Calculated properties

According to r²SCAN+rVV10, YZrSb (space group No. 129) has an occupation n_4d per Y atom of 2.2, a barycentre of the filled part of the Y 4d band referenced to the Fermi energy of -2.05 eV, an occupation n_4d per Zr atom of 3.2, a barycentre of the filled part of the Zr 4d band referenced to the Fermi energy of -1.55 eV, an occupation n_5s per Sb atom of 1.4 and a barycentre of the filled part of the Sb 5s band referenced to the Fermi energy of -10.11 eV.

At the r²SCAN+rVV10 level, CsAt2 (space group I4/mmm) shows an occupation n_5p per Cs atom of 6.0, a Cs 5p-band center vs. VBM (occupied states) of -7.88 eV, an occupation n_6p per At atom of 5.4 and an At 6p-band center vs. VBM (occupied states) of -1.33 eV.